First-principles data

* TmPd2In (space group Fm-3m): r2SCAN meta-GGA volume 18.6 Å³/atom
* MgHgZn2Te4 (space group P-4m2): HISS volume 31.2 Å³/atom